Within r2SCAN, LaPtZnAl2 (space group I4mm) (on the lattice of SrPtZnAl2) is found to have a ρλ product along [001] of 20.83 10⁻¹⁶ Ω m².
Within PBEsol, intermetallic Y$_{3}$PdAg$_{2}$ (space group P4/mmm) (at the lattice parameters of Sc$_{3}$PdAg$_{2}$) is found to have a ρλ product along [001] of 10.23 10⁻¹⁶ Ω m².
ScSbTe (space group P4/nmm) was studied in r2SCAN, where its ρλ product along [001] equals 106.2 10⁻¹⁶ Ω m².
the tantalum gold silicide Ta$_{2}$AuSi (space group P4/mmm) was studied in r2SCAN, where its ρλ product along [001] equals 18.84 10⁻¹⁶ Ω m².